Simulation summary

Calculations on Li2K2P2O7 (space group C2/c, #15) with DFT (r2SCAN) yield a shortest P–O distance of 1.51 Å, a shortest Li–O distance of 1.93 Å and a shortest K–O distance of 2.62 Å.
Calculations on Ga3Cu7Y2 (space group P2/m, #10) with DFT (r2SCAN) yield a shortest Cu–Ga distance of 2.47 Å, a NN Cu–Cu separation of 2.50 Å and a shortest Y–Cu distance of 2.89 Å.
With r2SCAN+rVV10, we obtain for PtY8Te4S3 (space group R-3m, #166) a shortest Y–Pt distance of 2.77 Å, a shortest Y–S distance of 2.78 Å and a shortest Y–Te distance of 3.10 Å.
Calculations on CeLi3Te3 (space group R-3, #148) with r2SCAN+rVV10 yield a shortest Li–Te distance of 2.78 Å and a shortest Ce–Te distance of 3.18 Å.
Calculations on Cu2Mg3Ca2 (space group Cmmm, #65) with DFT (r2SCAN) yield a NN Cu–Cu separation of 2.48 Å, a shortest Ca–Cu distance of 2.94 Å, a shortest Mg–Cu distance of 2.99 Å and a NN Mg–Mg separation of 3.22 Å.
With r2SCAN+rVV10, we obtain for Ba4SeSI2 (space group P2/m, #10) a shortest Ba–S distance of 3.14 Å, a shortest Ba–Se distance of 3.21 Å and a shortest Ba–I distance of 3.51 Å.
Calculations on Al2ZnSe2S2 (space group C2, #5) with DFT (r2SCAN) yield a shortest Al–S distance of 2.27 Å, a shortest Zn–S distance of 2.36 Å and a shortest Al–Se distance of 2.38 Å.
Calculations on GaAu6Mg5 (space group Immm, #71) with DFT (r2SCAN) yield a shortest Au–Ga distance of 2.77 Å and a shortest Mg–Au distance of 2.80 Å.
With r2SCAN+rVV10, we obtain for BiLa6As2P3 (space group C2/m, #12) a shortest La–P distance of 2.98 Å, a shortest La–As distance of 3.08 Å and a shortest La–Bi distance of 3.20 Å.
Calculations on PtRu4Zr5 (space group P4/mmm, #123) with DFT (r2SCAN) yield a shortest Zr–Ru distance of 2.82 Å and a shortest Zr–Pt distance of 2.88 Å.
Calculations on OsMnKO6 (space group P312, #149) with DFT (r2SCAN) yield a shortest Mn–O distance of 1.88 Å, a shortest Os–O distance of 1.88 Å and a shortest K–O distance of 2.75 Å.
With DFT (r2SCAN), we obtain for Zr6Co2Ag (space group Immm) a NN Co–Co separation of 2.51 Å, a shortest Zr–Co distance of 2.53 Å and a shortest Zr–Ag distance of 2.85 Å.
With DFT (r2SCAN), we obtain for Zr2CuAl4 (space group Cmcm) a shortest Cu–Al distance of 2.45 Å, a NN Al–Al separation of 2.59 Å and a shortest Zr–Cu distance of 2.87 Å.
With DFT (r2SCAN), we obtain for Ru2AlSi (space group P4/mmm) a shortest Ru–Si distance of 2.50 Å and a shortest Ru–Al distance of 2.59 Å.
Calculations on InAgSrF6 (space group P42nm, #102) with DFT (r2SCAN) yield a shortest In–F distance of 2.08 Å, a shortest Sr–F distance of 2.38 Å and a shortest Ag–F distance of 2.40 Å.
Calculations on AmTlS2 (space group R-3m, #166) with r2SCAN+rVV10 yield a shortest Am–S distance of 2.79 Å and a shortest Tl–S distance of 3.22 Å.
With DFT (r2SCAN), we obtain for LiCo2Ge (space group Fm-3m) a shortest Co–Ge distance of 2.41 Å and a shortest Li–Co distance of 2.41 Å.
With r2SCAN+rVV10, we obtain for C4H8F4O2Te (space group C2/c) a shortest C–H distance of 1.09 Å, a shortest C–O distance of 1.44 Å and a shortest Te–F distance of 1.89 Å.
Calculations on Sc3RhIn2AlGe2 (space group Amm2) with DFT (r2SCAN) yield a shortest Rh–Al distance of 2.52 Å, a shortest Al–Ge distance of 2.60 Å, a shortest In–Ge distance of 2.69 Å, a shortest Sc–Rh distance of 2.74 Å and a shortest Sc–Ge distance of 2.89 Å.
With DFT (r2SCAN), we obtain for Zr2CaF11 (space group Ibam, #72) a shortest Zr–F distance of 2.01 Å and a shortest Ca–F distance of 2.35 Å.
With DFT (r2SCAN), we obtain for GaPtNi2 (space group P4/mmm, #123) a NN Ni–Ni separation of 2.59 Å and a shortest Pt–Ga distance of 2.59 Å.
With DFT (r2SCAN), we obtain for Eu2CoAl4Ge2 (space group I4/mmm) a shortest Co–Al distance of 2.45 Å, a shortest Al–Ge distance of 2.74 Å and a shortest Eu–Ge distance of 3.02 Å.
With r2SCAN+rVV10, we obtain for C6H8Cl4N4Pd (space group P21/c) a shortest N–H distance of 1.03 Å, a shortest C–H distance of 1.08 Å, a NN C–C separation of 1.40 Å, a shortest H–Cl distance of 2.07 Å and a shortest Pd–Cl distance of 2.32 Å.
With r2SCAN+rVV10, we obtain for NpTe2 (space group P4/nmm, #129) a NN Te–Te separation of 3.16 Å and a shortest Np–Te distance of 3.25 Å.
Calculations on IrSc3 (space group Cmcm, #63) with DFT (r2SCAN) yield a shortest Sc–Ir distance of 2.68 Å.
Calculations on RhPd3Pt4 (space group I4/mmm) with DFT (r2SCAN) yield a shortest Pd–Pt distance of 2.75 Å, a shortest Rh–Pt distance of 2.75 Å and a NN Pd–Pd separation of 2.76 Å.
With DFT (r2SCAN), we obtain for antiperovskite Na3OCl a shortest Na–O distance of 2.23 Å and a shortest Na–Cl distance of 3.16 Å.
Calculations on HfCu2Li2S4 (space group C2/m, #12) with DFT (r2SCAN) yield a shortest Cu–S distance of 2.26 Å, a shortest Li–S distance of 2.52 Å and a shortest Hf–S distance of 2.56 Å.
Calculations on PaPb3Tl2Se6 (space group C2/m, #12) with r2SCAN+rVV10 yield a shortest Pa–Se distance of 2.87 Å, a shortest Pb–Se distance of 2.96 Å and a shortest Tl–Se distance of 3.17 Å.
Calculations on In3Sr2Ba3 (space group Immm, #71) with DFT (r2SCAN) yield a shortest Sr–In distance of 3.45 Å and a shortest Ba–In distance of 3.64 Å.
Calculations on ZnC2S2O6F6 (space group R-3, #148) with r2SCAN+rVV10 yield a shortest C–F distance of 1.33 Å, a shortest S–O distance of 1.46 Å and a shortest Zn–O distance of 2.07 Å.
With DFT (r2SCAN), we obtain for Al10Fe2Tb (space group Cmcm, #63) a shortest Fe–Al distance of 2.50 Å, a NN Al–Al separation of 2.55 Å and a shortest Tb–Al distance of 3.09 Å.